Computed values

The (0001) facet of OsPtAg (space group R3̄m) (sites: 2) was studied in RPA, on RPBE's structures, where its CO adsorption energy (RPA) equals -0.06 eV.